First-principles data

Crystal & Symmetry & System & Theory & Result & expt. \\
\hline
scheelite SrWO4 & I41/a & - & PET-OMAD-S (machine-learned potential) & α$_V$/3 (300 K) 11.63 ppm/K; Grüneisen parameter at 300 K 1.082; C$_P$(T = 300 K) 117.00 J/(mol K); entropy at 298.15 K 144.00 J/(mol K) & linear thermal expansion coefficient 10 10⁻⁶/K (scheelite, single crystal, along b), heat capacity 31.413 cal/(mol K) (298 K), standard entropy 138 J/(mol K) (tetragonal) \\
Sc2Mo3Si4 & Pnma & - & PET-MAD corrected by r2SCAN, by thermodynamic integration & heat of fusion by a potential corrected by DFT 468.0 kJ/mol; volume change on melting (DFT-corrected potential) 10.0 %; melting point 2360 K & - \\
Na$_2$Mg$_3$C$_6$Cl$_8$ & P$\bar{3}$m1, no. 164 & - & a learned potential, quasi-harmonic to first order, at constant pressure, on a structure that the potential relaxed and DFT didn't & C$_p$ at 300 K (MLIP) 357 J/(mol K) & - \\
YCo$_2$B$_2$ & I4/mmm, no. 139 & - & PET-OMAD-S (machine-learned potential) & lowest optical phonon frequency at Γ (imaginary shown as negative) 161.5 cm^-1; α$_V$/3 (300 K) 7.593 ppm/K; Grüneisen parameter at 300 K 1.179; C$_P$(T = 300 K) 97.50 J/(mol K); entropy at 298.15 K 97.25 J/(mol K) & - \\
full-Heusler LiIrGa$_2$ & - & at 3 GPa & GGA-PBEsol & lowest optical phonon frequency at Γ (imaginary shown as negative) 158.5 cm^-1; α$_V$/3 (300 K) 11.28 ppm/K; Grüneisen parameter at 300 K 1.835; C$_P$(T = 300 K) 93.16 J/(mol K); entropy at 298.15 K 128.64 J/(mol K) & - \\
CaZn7O8 & P3m1 & - & r2SCAN, quasi-harmonic to first order, at constant pressure, with the electrons' part, if any & C$_P$ (r²SCAN, T = 300 K) 323 J/(mol K) & - \\
Ru$_2$Cu & P$\bar{3}$m1, no. 164 & - & GGA-PBEsol & lowest optical phonon frequency at Γ (imaginary shown as negative) 109.5 cm^-1; α$_V$/3 (300 K) 8.322 ppm/K; linear thermal expansion coefficient perpendicular to the c axis at 300 K 8.184 ppm/K; α$_c$ at 300 K 8.598 ppm/K; Grüneisen parameter at 300 K 2.048; C$_P$(T = 300 K) 73.77 J/(mol K) & - \\
HoZn$_3$ & Pnma, no. 62 & - & PBEsol, quasi-harmonic to first order, at constant pressure, with the electrons' part, if any & isobaric heat capacity C$_p$ at 300 K (PBEsol) 100.0 J/(mol K) & - \\
delafossite ScCuO$_2$ & R$\bar{3}$m, no. 166 & - & GGA-PBEsol & entropy at 298.15 K 88.56 J/(mol K) & - \\
CdS & P6$_3$/mmc, no. 194 & - & GGA-PBEsol & lowest optical phonon frequency at Γ (imaginary shown as negative) 58.94 cm^-1; α$_V$/3 (300 K) 17.81 ppm/K; linear thermal expansion coefficient perpendicular to the c axis at 300 K 15.92 ppm/K; α$_c$ at 300 K 21.60 ppm/K; Grüneisen parameter at 300 K 2.244; C$_P$(T = 300 K) 49.26 J/(mol K) & CdS (P63mc): linear thermal expansion coefficient 4.2 10⁻⁶/K (300 to 343 K), linear thermal expansion coefficient 4 10⁻⁶/K (in the basal plane, 298 K), heat capacity 47.6 J/(mol K) (300 K); CdS (greenockite, P63mc): linear thermal expansion coefficient 4 10⁻⁶/K (along c); CdS (wurtzite, P63mc): Grüneisen parameter -0.8 (low-temperature limit, from thermal expansion) \\
NbWMo$_2$ & Cmmm, no. 65 & - & GGA-PBEsol & lowest optical phonon frequency at Γ (imaginary shown as negative) 97.94 cm^-1; α$_V$/3 (300 K) 4.891 ppm/K; Grüneisen parameter at 300 K 1.581; C$_P$(T = 300 K) 95.00 J/(mol K); entropy at 298.15 K 118.28 J/(mol K) & - \\
IrO$_2$ & P4$_2$/mnm, no. 136 & - & GGA-PBEsol & lowest optical phonon frequency at Γ (imaginary shown as negative) 172.2 cm^-1; α$_V$/3 (300 K) 2.704 ppm/K; Grüneisen parameter at 300 K 0.867; C$_P$(T = 300 K) 52.68 J/(mol K); entropy at 298.15 K 49.56 J/(mol K) & linear thermal expansion coefficient 3.8 10⁻⁶/K (in the basal plane, 300 K), heat capacity 57.3 J/(mol K) (298 K), standard entropy 51 J/(mol K) (tetragonal, 298 K) \\
SmNbO$_4$ & C2/c, no. 15 & - & PBEsol, quasi-harmonic to first order, at constant pressure, with the electrons' part, if any & isobaric heat capacity C$_p$ at 300 K (PBEsol) 117.6 J/(mol K) & - \\
HfRuPdSi$_2$ & I$\bar{4}$m2, no. 119 & - & PET-OMAD-S (machine-learned potential) & lowest optical phonon frequency at Γ (imaginary shown as negative) 93.63 cm^-1; α$_V$/3 (300 K) 8.875 ppm/K; Grüneisen parameter at 300 K 2.077; C$_P$(T = 300 K) 111.20 J/(mol K); entropy at 298.15 K 143.70 J/(mol K) & - \\
Tc & Fm-3m & - & GGA-PBEsol & α$_V$/3 (300 K) 8.061 ppm/K; Grüneisen parameter at 300 K 2.712; C$_P$(T = 300 K) 25.08 J/(mol K); entropy at 298.15 K 34.84 J/(mol K) & Tc (P63/mmc): heat capacity 25 J/(mol K) (298.15 K); Tc (hcp, P63/mmc): linear thermal expansion coefficient 7 10⁻⁶/K (293 K) \\
Tb2HgTl3 & Cmmm & - & PBEsol, quasi-harmonic to first order, at constant pressure, with the electrons' part, if any & isobaric heat capacity C$_p$ at 300 K (PBEsol) 156.0 J/(mol K) & - \\